| formula | symmetry | theory | unit-cell volume [Å³] | number of formula units Z |
|---|---|---|---|---|
| BaSrMg2Ge2 | P4mm | DFT-PBEsol | 160.7 | 1 |